Computed values

Crystal & Symmetry & Method & Magnetic moment [μB per formula unit] \\
\hline
monoclinic C$_{3}$Tc$_{2}$Zr$_{2}$ & C2/m, monoclinic & PBE0 & 0.00 \\
monoclinic K$_{3}$NaS$_{6}$Sn$_{4}$ & Cm, monoclinic & r²SCAN+rVV10 & 0.00 \\